CaCu$_{5}$Al$_{7}$ (space group Imm2, #44); DFT (r2SCAN); absorption of a small sphere in water (400 to 700 nm): 9.6 μm²/μm³; absorption of a small sphere in water (700 to 1350 nm): 4.1 μm²/μm³
chalcopyrite CuGaS$_{2}$, (1 1 0)-oriented surface; DFT (r2SCAN); surface energy: 0.5 J/m2
CsKGeSe$_{2}$S (space group C2/m, #12); r2SCAN+rVV10; mean Bader basin volume (Cs): 38.4 Å³; mean Bader basin volume (K): 22.7 Å³; mean Bader basin volume (Ge): 15.2 Å³; mean Bader basin volume (Se): 40.2 Å³; mean Bader basin volume (S): 37.5 Å³
C17H21NO (space group P-1); r2SCAN+rVV10; electrons per atom (filled shells, N 2p): 3.3; band centre from the valence band top (filled shells, N 2p): -5.80 eV
Ba$_{6}$Pt$_{2}$HI$_{3}$ (space group C2/m, #12); r2SCAN+rVV10; states at the Fermi level per eV per atom of its element (Ba 5d): 1.01; states at the Fermi level per eV per atom of its element (Pt 5d): 0.053; states at the Fermi level per eV per atom of its element (H 1s): 0.014; states at the Fermi level per eV per atom of its element (I 5p): 0.087
PtIrO4 (space group Cmmm); DFT (r2SCAN); energy of formation: -0.8 eV/atom
ScSn$_{2}$TaO$_{6}$ (space group Fm-3m, #225); SevenNet-0 (machine-learned potential); energy of formation: -2.3 eV/atom
NiAg$_{2}$Cu$_{4}$ (space group I4mm, #107), neutral missing nickel atom, 35 atoms per supercell; DFT (r2SCAN); mean outward shift of the defect site's first shell of neighbours: -0.189 Å; largest shift of a host atom: 0.203 Å
K$_{4}$ZnCdPbSn (space group Cm, #8); DFT (PBEsol); shear modulus (Hill average): 8.31 GPa; Young's modulus (Hill average): 21.02 GPa; highest zone-centre vibration of the computed cell: 204.3 cm⁻¹; energy of mixing from K4Zn2PbSn and K4Cd2PbSn in the Amm2 structure: 1.283 meV/atom; Poisson's ratio (Hill average): 0.265; longitudinal speed of sound in a polycrystal: 2.608 km/s
Sr$_{2}$Ir$_{3}$ZnSi$_{4}$ (space group P-4m2, #115); DFT (r2SCAN); plasma frequency: 4.28 eV; rms Fermi velocity: 4.71 ×10⁵ m/s; resistivity times mean free path: 13.4 ×10⁻¹⁶ Ω m²; lowest plasma frequency: 2.81 eV; highest plasma frequency: 4.85 eV; resistivity times mean free path along best axis: 10.5 ×10⁻¹⁶ Ω m²
SrBi4Cu3O12 (space group Im-3); r2SCAN+U; field gradient's asymmetry (Cu): 0.39; quadrupole coupling size (Cu): 36.9 MHz; highest NQR line (Cu): 18.9 MHz; field gradient Vzz (O): -9.99 ×10²¹ V/m²; field gradient's asymmetry (O): 0.61; quadrupole coupling size (O): 6.19 MHz
Sc$_{3}$Au$_{2}$Zn (space group P4/mmm, #123); DFT (r2SCAN); volume: 19 Å³/atom
Na$_{2}$AgAs (space group Cmcm, #63), conduction-band electrons; r2SCAN+SOC (remark: The undoped crystal's own electrons and holes change the coefficient by 10 μV/K or more up to 10¹⁸ per cm³ at 900 K, and the second set's often at heavier doping and lower temperature too. Those values hang on the gap, and on giving electrons and holes the same relaxation time. r2SCAN usually makes a gap too narrow. HSE06 gives these bands a gap of 1.22 eV); highest power factor over relaxation time (with a coefficient of at least 100 microvolt per K, 300 K): 7.9 ×10¹⁰ W/(m K² s)
ordered In$_{0.5}$Ga$_{0.25}$Al$_{0.25}$Te (space group C2, #5), p-type carriers; r2SCAN+SOC (remark: The undoped crystal's own electrons and holes change the coefficient by 10 μV/K or more up to 10¹⁹ per cm³ at 600 K and up to 10²⁰ at 900 K, and the second set's often at heavier doping and lower temperature too. Those values, of which some even have their sign reversed, hang on the gap, and on giving electrons and holes the same relaxation time. r2SCAN usually makes a gap too narrow. HSE06 gives these bands a gap of 0.70 eV); Seebeck coefficient at 600 K (doping 1e+18 per cm³): -67 μV/K; Seebeck coefficient at 600 K (doping 1e+19 per cm³): 394 μV/K; Seebeck coefficient at 600 K (doping 1e+20 per cm³): 254 μV/K; Seebeck coefficient at 600 K (doping 1e+21 per cm³): 91 μV/K
ZnInAlTe$_{4}$ (space group I-4, #82); r2SCAN+rVV10 shifted to the HSE06 gap; calculated onset above band gap: 0.13 eV; onset of direct absorption at 10 per μm: 2.67 eV; direct absorption at 589 nm: 1.6 per μm; efficiency of an ideal solar cell 0.5 μm thick by direct absorption: 20.4 %
MnGeSe3 (space group R-3); r2SCAN+rVV10; vibrational free energy (50 K): 27 meV/atom; vibrational free energy (100 K): 22 meV/atom; vibrational free energy (200 K): 0.0 meV/atom; vibrational free energy (298 K): -34 meV/atom; vibrational free energy (600 K): -180 meV/atom; vibrational free energy (1000 K): -433 meV/atom